Computed values

ScInSe₂ (space group R3m), holes in the valence band by r2SCAN + SOC (remark: The undoped crystal's own electrons and holes change the coefficient by 10 μV/K or more up to 10¹⁹ per cm³ at 300 K, up to 10¹⁹ at 600 K and up to 10²⁰ at 900 K, and the second set's often at heavier doping and lower temperature too. Those values, of which some even have their sign reversed, hang on the gap, and on giving electrons and holes the same relaxation time. r2SCAN usually makes a gap too narrow. HSE06 gives these bands a gap of 0.36 eV) → absolute Seebeck coefficient S(T = 600 K) at doping level N = 1e+18 cm⁻³ -3 uV/K, absolute Seebeck coefficient S(T = 600 K) at doping level N = 1e+19 cm⁻³ 46 uV/K, absolute Seebeck coefficient S(T = 600 K) at doping level N = 1e+20 cm⁻³ 78 uV/K
In4As3P (space group Pmm2), electrons by r2SCAN + SOC (remark: The undoped crystal's own electrons and holes change the coefficient by 10 μV/K or more up to 10¹⁸ per cm³ at 900 K, and the second set's often at heavier doping and lower temperature too. Those values hang on the gap, and on giving electrons and holes the same relaxation time. r2SCAN usually makes a gap too narrow. HSE06 gives these bands a gap of 0.59 eV) → absolute Seebeck coefficient S(T = 600 K) at doping level N = 1e+19 cm⁻³ -69 uV/K
Ca₆Se₅S (space group C2/m), conduction-band electrons by HSE06 + SOC → absolute Seebeck coefficient S(T = 600 K) at doping level N = 1e+18 cm⁻³ -579 uV/K, absolute Seebeck coefficient S(T = 600 K) at doping level N = 1e+19 cm⁻³ -382 uV/K, absolute Seebeck coefficient S(T = 600 K) at doping level N = 1e+20 cm⁻³ -193 uV/K, absolute Seebeck coefficient S(T = 600 K) at doping level N = 1e+21 cm⁻³ -54 uV/K
Ho₂O₂(SO₄) (space group C2/c), conduction-band electrons by HSE06 → absolute Seebeck coefficient S(T = 600 K) at doping level N = 1e+18 cm⁻³ -604 uV/K, absolute Seebeck coefficient S(T = 600 K) at doping level N = 1e+19 cm⁻³ -407 uV/K, absolute Seebeck coefficient S(T = 600 K) at doping level N = 1e+20 cm⁻³ -218 uV/K, absolute Seebeck coefficient S(T = 600 K) at doping level N = 1e+21 cm⁻³ -68 uV/K
Na2CN2 (space group C2/m), electrons by r2SCAN + SOC → absolute Seebeck coefficient S(T = 600 K) at doping level N = 1e+18 cm⁻³ -537 uV/K, absolute Seebeck coefficient S(T = 600 K) at doping level N = 1e+19 cm⁻³ -340 uV/K, absolute Seebeck coefficient S(T = 600 K) at doping level N = 1e+20 cm⁻³ -157 uV/K, absolute Seebeck coefficient S(T = 600 K) at doping level N = 1e+21 cm⁻³ -43 uV/K
MgCdSeS (space group R3m), conduction-band electrons by HSE06 + SOC → absolute Seebeck coefficient S(T = 600 K) at doping level N = 1e+18 cm⁻³ -369 uV/K, absolute Seebeck coefficient S(T = 600 K) at doping level N = 1e+19 cm⁻³ -183 uV/K, absolute Seebeck coefficient S(T = 600 K) at doping level N = 1e+20 cm⁻³ -57 uV/K
Ba₃Nb₆Si₄O₂₆ (space group P-62m), holes in the valence band by HSE06 + SOC (remark: The holes are so heavy that they may hop rather than move in bands, which the calculation assumes) → absolute Seebeck coefficient S(T = 600 K) at doping level N = 1e+18 cm⁻³ 808 uV/K, absolute Seebeck coefficient S(T = 600 K) at doping level N = 1e+19 cm⁻³ 610 uV/K, absolute Seebeck coefficient S(T = 600 K) at doping level N = 1e+20 cm⁻³ 410 uV/K, absolute Seebeck coefficient S(T = 600 K) at doping level N = 1e+21 cm⁻³ 206 uV/K
chalcopyrite NaPN2 (space group I-42d), electrons by HSE06 + SOC → absolute Seebeck coefficient S(T = 600 K) at doping level N = 1e+18 cm⁻³ -569 uV/K, absolute Seebeck coefficient S(T = 600 K) at doping level N = 1e+19 cm⁻³ -372 uV/K, absolute Seebeck coefficient S(T = 600 K) at doping level N = 1e+20 cm⁻³ -185 uV/K, absolute Seebeck coefficient S(T = 600 K) at doping level N = 1e+21 cm⁻³ -61 uV/K
Ba₄Nb₂WO₁₂ (space group R3m), conduction-band electrons by HSE06 + SOC → absolute Seebeck coefficient S(T = 600 K) at doping level N = 1e+18 cm⁻³ -650 uV/K, absolute Seebeck coefficient S(T = 600 K) at doping level N = 1e+19 cm⁻³ -453 uV/K, absolute Seebeck coefficient S(T = 600 K) at doping level N = 1e+20 cm⁻³ -264 uV/K, absolute Seebeck coefficient S(T = 600 K) at doping level N = 1e+21 cm⁻³ -140 uV/K
Ba₂AuInO₄ (space group P4/mmm), conduction-band electrons by r2SCAN + SOC → absolute Seebeck coefficient S(T = 600 K) at doping level N = 1e+18 cm⁻³ -659 uV/K, absolute Seebeck coefficient S(T = 600 K) at doping level N = 1e+19 cm⁻³ -461 uV/K, absolute Seebeck coefficient S(T = 600 K) at doping level N = 1e+20 cm⁻³ -267 uV/K, absolute Seebeck coefficient S(T = 600 K) at doping level N = 1e+21 cm⁻³ -95 uV/K
α-CdP₂, holes in the valence band by r2SCAN + SOC → absolute Seebeck coefficient S(T = 600 K) at doping level N = 1e+18 cm⁻³ 666 uV/K, absolute Seebeck coefficient S(T = 600 K) at doping level N = 1e+19 cm⁻³ 469 uV/K, absolute Seebeck coefficient S(T = 600 K) at doping level N = 1e+20 cm⁻³ 284 uV/K, absolute Seebeck coefficient S(T = 600 K) at doping level N = 1e+21 cm⁻³ 147 uV/K
K2Ag4S3 (space group C2/m), holes by HSE06 + SOC → absolute Seebeck coefficient S(T = 600 K) at doping level N = 1e+18 cm⁻³ 569 uV/K, absolute Seebeck coefficient S(T = 600 K) at doping level N = 1e+19 cm⁻³ 372 uV/K, absolute Seebeck coefficient S(T = 600 K) at doping level N = 1e+20 cm⁻³ 181 uV/K, absolute Seebeck coefficient S(T = 600 K) at doping level N = 1e+21 cm⁻³ 42 uV/K
sulvanite Cu3NbSe4 (space group P-43m), holes by r2SCAN + SOC → absolute Seebeck coefficient S(T = 600 K) at doping level N = 1e+18 cm⁻³ 669 uV/K, absolute Seebeck coefficient S(T = 600 K) at doping level N = 1e+19 cm⁻³ 471 uV/K, absolute Seebeck coefficient S(T = 600 K) at doping level N = 1e+20 cm⁻³ 279 uV/K, absolute Seebeck coefficient S(T = 600 K) at doping level N = 1e+21 cm⁻³ 119 uV/K
MgMo2O7 (space group P21), holes by HSE06 + SOC (remark: The holes are so heavy that they may hop rather than move in bands, which the calculation assumes) → absolute Seebeck coefficient S(T = 600 K) at doping level N = 1e+18 cm⁻³ 852 uV/K, absolute Seebeck coefficient S(T = 600 K) at doping level N = 1e+19 cm⁻³ 654 uV/K, absolute Seebeck coefficient S(T = 600 K) at doping level N = 1e+20 cm⁻³ 455 uV/K, absolute Seebeck coefficient S(T = 600 K) at doping level N = 1e+21 cm⁻³ 255 uV/K
Ba₃ThSe₇ (space group Imm2), conduction-band electrons by r2SCAN + SOC (remark: The undoped crystal's own electrons and holes change the coefficient by 10 μV/K or more up to 10¹⁸ per cm³ at 900 K, and the second set's often at heavier doping and lower temperature too. Those values hang on the gap, and on giving electrons and holes the same relaxation time. r2SCAN usually makes a gap too narrow. HSE06 gives these bands a gap of 1.72 eV) → absolute Seebeck coefficient S(T = 600 K) at doping level N = 1e+18 cm⁻³ -600 uV/K, absolute Seebeck coefficient S(T = 600 K) at doping level N = 1e+19 cm⁻³ -402 uV/K, absolute Seebeck coefficient S(T = 600 K) at doping level N = 1e+20 cm⁻³ -206 uV/K, absolute Seebeck coefficient S(T = 600 K) at doping level N = 1e+21 cm⁻³ -36 uV/K
AgBSe₂ (space group P-1), conduction-band electrons by HSE06 + SOC → absolute Seebeck coefficient S(T = 600 K) at doping level N = 1e+18 cm⁻³ -518 uV/K, absolute Seebeck coefficient S(T = 600 K) at doping level N = 1e+19 cm⁻³ -323 uV/K, absolute Seebeck coefficient S(T = 600 K) at doping level N = 1e+20 cm⁻³ -152 uV/K, absolute Seebeck coefficient S(T = 600 K) at doping level N = 1e+21 cm⁻³ -42 uV/K
Ba3AsN (space group P63/mmc), holes by r2SCAN + SOC (remark: The undoped crystal's own electrons and holes change the coefficient by 10 μV/K or more up to 10¹⁸ per cm³ at 900 K, and the second set's often at heavier doping and lower temperature too. Those values hang on the gap, and on giving electrons and holes the same relaxation time. r2SCAN usually makes a gap too narrow. HSE06 gives these bands a gap of 1.40 eV) → absolute Seebeck coefficient S(T = 600 K) at doping level N = 1e+18 cm⁻³ 478 uV/K, absolute Seebeck coefficient S(T = 600 K) at doping level N = 1e+19 cm⁻³ 287 uV/K, absolute Seebeck coefficient S(T = 600 K) at doping level N = 1e+20 cm⁻³ 142 uV/K, absolute Seebeck coefficient S(T = 600 K) at doping level N = 1e+21 cm⁻³ 100 uV/K
BeO (space group F-43m), holes by HSE06 + SOC → absolute Seebeck coefficient S(T = 600 K) at doping level N = 1e+18 cm⁻³ 780 uV/K, absolute Seebeck coefficient S(T = 600 K) at doping level N = 1e+19 cm⁻³ 582 uV/K, absolute Seebeck coefficient S(T = 600 K) at doping level N = 1e+20 cm⁻³ 385 uV/K, absolute Seebeck coefficient S(T = 600 K) at doping level N = 1e+21 cm⁻³ 195 uV/K
AgPtF5 (space group C2/c), electrons by HSE06 + SOC → absolute Seebeck coefficient S(T = 600 K) at doping level N = 1e+18 cm⁻³ -769 uV/K, absolute Seebeck coefficient S(T = 600 K) at doping level N = 1e+19 cm⁻³ -571 uV/K, absolute Seebeck coefficient S(T = 600 K) at doping level N = 1e+20 cm⁻³ -372 uV/K, absolute Seebeck coefficient S(T = 600 K) at doping level N = 1e+21 cm⁻³ -170 uV/K
Mg₃Ta₂O₈ (space group C2/c), holes in the valence band by r2SCAN + SOC → absolute Seebeck coefficient S(T = 600 K) at doping level N = 1e+18 cm⁻³ 809 uV/K, absolute Seebeck coefficient S(T = 600 K) at doping level N = 1e+19 cm⁻³ 611 uV/K, absolute Seebeck coefficient S(T = 600 K) at doping level N = 1e+20 cm⁻³ 413 uV/K, absolute Seebeck coefficient S(T = 600 K) at doping level N = 1e+21 cm⁻³ 218 uV/K
ZnAu₂F₈ (space group P2₁/c), conduction-band electrons by HSE06 + SOC → absolute Seebeck coefficient S(T = 600 K) at doping level N = 1e+18 cm⁻³ -736 uV/K, absolute Seebeck coefficient S(T = 600 K) at doping level N = 1e+19 cm⁻³ -538 uV/K, absolute Seebeck coefficient S(T = 600 K) at doping level N = 1e+20 cm⁻³ -341 uV/K, absolute Seebeck coefficient S(T = 600 K) at doping level N = 1e+21 cm⁻³ -150 uV/K
TaMnCoAl (space group F-43m), holes by r2SCAN + SOC (remark: The undoped crystal's own electrons and holes change the coefficient by 10 μV/K or more up to 10¹⁹ per cm³ at 600 K and up to 10²⁰ at 900 K, and the second set's often at heavier doping and lower temperature too. Those values hang on the gap, and on giving electrons and holes the same relaxation time. HSE06 gives these bands a gap of 1.33 eV) → absolute Seebeck coefficient S(T = 600 K) at doping level N = 1e+18 cm⁻³ 141 uV/K, absolute Seebeck coefficient S(T = 600 K) at doping level N = 1e+19 cm⁻³ 360 uV/K, absolute Seebeck coefficient S(T = 600 K) at doping level N = 1e+20 cm⁻³ 311 uV/K, absolute Seebeck coefficient S(T = 600 K) at doping level N = 1e+21 cm⁻³ 151 uV/K
NaSrP (space group P-62m), conduction-band electrons by r2SCAN + SOC → absolute Seebeck coefficient S(T = 600 K) at doping level N = 1e+18 cm⁻³ -499 uV/K, absolute Seebeck coefficient S(T = 600 K) at doping level N = 1e+19 cm⁻³ -304 uV/K, absolute Seebeck coefficient S(T = 600 K) at doping level N = 1e+20 cm⁻³ -136 uV/K, absolute Seebeck coefficient S(T = 600 K) at doping level N = 1e+21 cm⁻³ -54 uV/K
ordered Cd₀.₂₅Zn₀.₇₅S (space group P-43m), holes in the valence band by HSE06 + SOC → absolute Seebeck coefficient S(T = 600 K) at doping level N = 1e+18 cm⁻³ 691 uV/K, absolute Seebeck coefficient S(T = 600 K) at doping level N = 1e+19 cm⁻³ 493 uV/K, absolute Seebeck coefficient S(T = 600 K) at doping level N = 1e+20 cm⁻³ 299 uV/K, absolute Seebeck coefficient S(T = 600 K) at doping level N = 1e+21 cm⁻³ 126 uV/K